Calculations on C10H18Cl3EuN2O5 (P-1) with r²SCAN+rVV10 yield a magnetic polarization J of 0.17 T.

Calculations on BaAu2SnS4 (#20) (at a temperature of 300 K) with r²SCAN+rVV10 yield a frequency ω at which the normalized cumulative κL reaches 50% of 26 cm^-1 and a frequency ω at which the normalized cumulative κL reaches 90% of 63 cm^-1.

Calculations on Ta2V3 (#69) with DFT-r2SCAN yield a lowest zone-center optical phonon frequency (negative if imaginary) of 57.18 cm^-1.

With DFT-r2SCAN, we obtain for LaScZn3 (#63) a magnitude of CQ(Sc) of 6.45 MHz and a highest NQR transition frequency for Sc of 1.36 MHz.

With DFT-r2SCAN, we obtain for Zr2VSb (P4/mmm) (on the lattice of Zr2NbSb) a ⟨dNN⟩ of 3.021 angstrom and an average distance from the V site to its 10 nearest neighbors of 3.036 angstrom.

With r²SCAN+rVV10, we obtain for half-Heusler LiAlGe(100)/cubic Si(100) a minimum atom–atom distance between film and substrate of 2.42 angstrom.

With DFT-HSE06, we obtain for Ga4Sn2TeS (#82) a ρ_calc of 5.089 g/cm³, a ⟨dNN⟩ of 2.554 angstrom, a lattice parameter along the a axis of 6.026 angstrom, a c of 12.15 angstrom, an average nearest-neighbor distance around Te (CN = 4) of 2.736 angstrom and an average nearest-neighbor distance around S (CN = 4) of 2.488 angstrom.

With DFT-r2SCAN, we obtain for Mg14GaSn (Amm2) a total DOS at the Fermi energy calculated with SOC of 0.38 per eV per atom.

With r²SCAN+U, we obtain for KNaNp2Br8 (P-1) a Vzz at the K nucleus of 1.21 ×10²¹ V/m², a potassium electric field gradient (EFG) asymmetry parameter of 0.43, a magnitude of CQ(K) of 1.77 MHz, a highest NQR transition frequency for K of 0.910 MHz, a Vzz at the Na nucleus of 0.79 ×10²¹ V/m² and a sodium electric field gradient (EFG) asymmetry parameter of 0.30.

Calculations on La2Pt4SnSb3 (P-4m2) with DFT-r2SCAN yield a product of resistivity and electron mean free path along the least favourable axis of 31.5 ×10⁻¹⁶ Ω m².

With DFT-r2SCAN, we obtain for TlCr3S5 (#12) a heat of formation of -1.00 eV per atom.

With r²SCAN + spin-orbit coupling, we obtain for MnNbSe4 (#12) an orbital moment μL of Nb for b-axis magnetisation of -0.018 μ_B.